Q: What does r²SCAN+rVV10 give for Ba2MgIn2Bi4 (C2/m)?
A: The average QTAIM charge of Ba is 1.26 e, the average QTAIM charge of Mg is 1.44 e, the average QTAIM charge of In is 0.13 e and the average QTAIM charge of Bi is -1.06 e.

Task: estimate the DFT-r2SCAN result for Ho5Ge3C (P63/mcm).
Answer: average QTAIM charge of Ho 1.55 e, average QTAIM charge of Ge -1.90 e and average QTAIM charge of C -2.05 e

Q: What does DFT-r2SCAN give for LaPd2Au3 (P6/mmm)?
A: The average QTAIM charge of La is 1.74 e, the average QTAIM charge of Pd is -0.29 e and the average QTAIM charge of Au is -0.39 e.

Q: What does DFT-r2SCAN give for ZrTiTe (Pnma)?
A: The average QTAIM charge of Zr is 1.02 e, the average QTAIM charge of Ti is 0.76 e and the average QTAIM charge of Te is -1.78 e.

Task: estimate the r²SCAN+rVV10 result for monoclinic Pu2Br5 (P21/m).
Answer: average QTAIM charge of Pu 1.72 e and average QTAIM charge of Br -0.69 e

Task: estimate the r²SCAN+U result for monoclinic KLiPuBr5 (C2/c).
Answer: average QTAIM charge of K 0.88 e, average QTAIM charge of Li 0.90 e, average QTAIM charge of Pu 1.96 e and average QTAIM charge of Br -0.75 e

Q: What does DFT-r2SCAN give for CeLu3Ru3 (R3m)?
A: The average QTAIM charge of Ce is 0.91 e, the average QTAIM charge of Lu is 1.36 e and the average QTAIM charge of Ru is -1.66 e.

Q: What does r²SCAN+U give for triclinic Mo2O2(PO4)(P2O7) (P-1)?
A: The average QTAIM charge of Mo is 2.85 e, the average QTAIM charge of P is 3.91 e and the average QTAIM charge of O is -1.34 e.